r2SCAN with HSE06 band edges run on RhAs2 (space group No. 14), substitutional C on the As site (C_{As}), site 4e at 0.16 0.13 0.82, in the growth that favours it most finished: ΔHf (EF = E_VBM + Eg/2) = 3.30 eV
r2SCAN+rVV10 run on C10H8Cl2I2N2Pt (space group C2/c) finished: DOS effective mass md* of the conduction band = 8.3 m₀, CB effective density of states at room temperature = 6e+20 cm⁻³, energy of the next conduction band above the lowest one = 0.00 eV, hole eff. mass = 21 m₀, m*_DOS,h = 13 m₀, effective valence band density of states (300 K) = 1.1e+21 cm⁻³
DFT-r2SCAN run on Mg3ZrAu2 (space group No. 26) finished: average partial charge on magnesium by Bader partitioning = 1.52 e, average partial charge on zirconium by Bader partitioning = 1.10 e, average partial charge on gold by Bader partitioning = -2.84 e
DFT-PBEsol run on Nb2AuC (space group No. 166), +1% biaxial strain in the (10-10) plane finished: lowest optical-branch frequency at the BZ center (negative for an imaginary mode) = 74.01 cm-1
r2SCAN+rVV10 run on CrV2Te6 (space group No. 12) finished: average Bader volume per Cr atom = 11.8 Å³, average Bader volume per V atom = 11.4 Å³, average Bader volume per Te atom = 33.9 Å³
DFT-r2SCAN run on FeGeP6 (space group C2/m) finished: imaginary dielectric function ε2 (interband only) at 3 eV = 21, imaginary dielectric function ε2 (interband only) at 5 eV = 17
DFT-r2SCAN run on SrPtAuSb2 (space group P21/m) finished: unscreened free-electron (Drude) plasma energy = 3.83 eV, lowest principal unscreened plasma frequency = 2.82 eV, lowest-energy plasmon = 12.71 eV, Q_LSP (−ε′/ε″) at 633 nm = 0.00, solar absorptance of an opaque sample = 45 %, light transmittance τv of a 10 nm layer = 35 %
TASK run on Re3S2Se2Te2 (space group No. 156) finished: D(E) averaged from about 0.2 eV below to about 0.2 eV above EF = 0.756 states/eV per atom
r2SCAN+rVV10 run on UCI (space group No. 12) finished: formation energy from the elements = -0.74 eV atom⁻¹
DFT-r2SCAN run on Pd6Zn5As (space group No. 71) finished: reflectivity for light of wavelength 450 nm = 47 %, reflectivity for light of wavelength 550 nm = 56 %, reflectivity for light of wavelength 633 nm = 67 %, reflectivity for light of wavelength 650 nm = 70 %
PBEsol+DMFT run on Hf3FeIr2 (space group P4/mmm) finished: largest paramagnetic-state d-shell local moment at long times = 0.949 μ_B, largest unscreened (instantaneous) d-shell local moment = 1.848 μ_B, m*/m_band = 1.858
DFT-r2SCAN run on Cu2GaBS4 (space group No. 82), at 600 K finished: phonon frequency below which 50% of the heat is carried for a grain size of 100 nm = 57 cm-1, phonon frequency below which 90% of the heat is carried for a grain size of 100 nm = 91 cm-1
r2SCAN+U run on Ra3MnSn2O9 (space group No. 164) finished: formation energy from the elements = -2.38 eV atom⁻¹
r2SCAN+rVV10 run on film of Cmcm YSi(010) on P-3m1 MgCl2(0001) (remark: this method failed a lab check: work of separation) finished: work of separation W_sep = 0.24 J/m^2
r2SCAN+U+rVV10 run on Rb2MoI2Cl4 (space group No. 139) finished: closest Mo–Cl contact distance = 2.38 angstrom, closest Mo–I contact distance = 2.80 angstrom, closest Rb–I contact distance = 3.69 angstrom
DFT-r2SCAN run on Ti5Ni3 (space group I4/mcm) finished: maximum ρλ over the transport axes = 22.5 ×10⁻¹⁶ Ω m²